Simulation summary

r2SCAN+rVV10 predicts that non-crystalline (ZnO)$_{0.8}$(SnO$_{2}$)$_{0.2}$ (remark: a learned potential made the glass) has a site-averaged O Born charge of -2.06 e, a site-averaged Sn Born charge of 3.91 e and a site-averaged Zn Born charge of 2.12 e.

r²SCAN gives Pt$_{2}$AgTe$_{3}$ (P$\bar{3}$m1) a number of electrons in occupied 5p states per Te atom of 4.2 and a band center ε_5p − E$_{F}$ of occupied Te states of -3.14 eV.

r2SCAN with the coupling to phonons gives AlBe$_{4}$Ni (F$\bar{4}$3m) a Sommerfeld coefficient γ (r2SCAN, SOC-corrected where applicable) of 3.68 mJ/(mol K²).

r2SCAN+rVV10 predicts that Tl$_{2}$HI$_{2}$ (C2/m) has a CBM effective mass of 0.49 m₀.

SevenNet-l3i5 (machine-learned potential) gives FeAg$_{8}$ (I4/mmm) (remark: not the ground state) a Hill-averaged shear modulus G$_{H}$ of 26.73 GPa, a VRH Young's modulus of 73.89 GPa, an elastic modulus C$_{11}$ of 150.4 GPa, an elastic modulus C$_{12}$ of 70.73 GPa, an elastic modulus C$_{13}$ of 93.14 GPa and an elastic modulus C$_{33}$ of 125.5 GPa.

r2SCAN+rVV10 predicts that non-crystalline Ge$_{13}$As$_{42}$Se$_{45}$ (remark: a learned potential made the glass) has a phonon heat capacity C$_{v}$(500 K) in the harmonic approximation of 0.320 J/g·K and a phonon heat capacity C$_{v}$(600 K) in the harmonic approximation of 0.322 J/g·K.

r²SCAN gives Ag16Be7NiGe8S32 (C2) a crystallographic density D$_{x}$ of 4.51 g/cm^3, an E$_{hull}$ (compound itself excluded from the hull) of 3 meV/atom and a cohesive energy of 3.67 eV atom⁻¹.

r²SCAN gives CdCoCe (Cmcm) a resistivity–mean free path product along the worst axis of 105 ×10⁻¹⁶ Ω m².

r²SCAN predicts that a (110)-oriented surface of Cu$_{4}$As (I4/m) (12.3 Å film) has a workfunction of 4.11 eV.

r²SCAN gives Ba2ScTeO6 (Fm-3m) an imaginary dielectric function ε$_{2}$ (interband only) at 3 eV of 0.24 and an imaginary dielectric function ε$_{2}$ (interband only) at 5 eV of 0.95.

r2SCAN+D3(BJ) gives the As$_{Se}$ defect in Sb$_{2}$Se$_{2}$Te (R$\bar{3}$m) (1 in 14) a substitutional energy of 0.86 eV.

r²SCAN gives Y3NiGa2Al3 (P-62m) an Y 4d PDOS at E$_{F}$ (states/eV/Y atom) of 0.42, a Ni 3d PDOS at E$_{F}$ (states/eV/Ni atom) of 0.20, a Ga 4s PDOS at E$_{F}$ (states/eV/Ga atom) of 0.010, a Ga 4p PDOS at E$_{F}$ (states/eV/Ga atom) of 0.13 and an Al 3p PDOS at E$_{F}$ (states/eV/Al atom) of 0.15.